| crystal | symmetry | theory | remark | result |
|---|---|---|---|---|
| ZrBe3 | R-3m | r²SCAN | - | cell volume V (hexagonal axes) 427.0 Å³; number of atoms in the cell 36; volume per atom 11.86 Å³ |
| C7H4Br2O | P2_1/m, monoclinic | rVV10 | - | unit cell volume 353.2 Å³; number of formula units Z 2; volume per atom 12.61 Å³ |
| Ni3Sn | P63/mmc | GGA-PBEsol | - | cell volume V (Z = 2) 99.36 Å³; volume per atom 12.42 Å³ |
| AlB5N4P2 | Cm, monoclinic | GFN1-xTB (tight binding) | doubtful: it relaxed to a cell whose proportions differ from the given one's by over 8% | unit-cell volume 311.9 Å³; number of atoms in the cell 24 |
| KNa2CuO2 | I4mm, tetragonal | DFT-LDA | - | unit cell volume (12 atoms) 190.5 Å³; volume per atom 15.88 Å³ |
| SnPbCd2SeTe3 | Pm | r²SCAN | - | unit-cell volume 275.5 Å³; number of atoms in the cell 8 |
| Cs3PS3 | R3m, rhombohedral | r²SCAN | - | unit cell volume (hexagonal axes) 721.8 Å³; number of formula units Z 3 |
| RaSnF6 | R-3, rhombohedral | HSE | - | unit cell volume (hexagonal axes, 24 atoms) 385.7 Å³; volume per atom 16.07 Å³ |
| SiBiTe3 | R-3, rhombohedral | HSE06+D3(BJ) | - | unit cell volume (hexagonal axes) 926.4 Å³; number of atoms in the cell 30; volume per atom 30.88 Å³ |
| TiMnPt2Ga2 | P-3m1, trigonal | r²SCAN | - | cell volume V (6 atoms) 90.60 Å³ |
| K3LiFeH6 | R-3m | r²SCAN | - | unit cell volume (hexagonal axes) 512.8 Å³; number of atoms in the cell 33 |
| RhIr2Sn3 | P6_3/mmc, hexagonal | r²SCAN | - | unit cell volume (Z = 2) 231.6 Å³ |
| YSeF | Pnma, orthorhombic | DFT-LDA | - | cell volume V 247.6 Å³; number of atoms in the cell 12 |
| Hf3Nb3C4 | P3m1 | r²SCAN | - | unit-cell volume 141.4 Å³; number of formula units Z 1; volume per atom 14.14 Å³ |
| La2CuAuZn4Ge2 | Amm2, orthorhombic | GGA-PBEsol | - | unit cell volume (Z = 2) 378.1 Å³; volume per atom 18.90 Å³ |
| CaPb2Te3 | Immm | GGA-PBEsol | - | unit cell volume (Z = 2) 394.8 Å³ |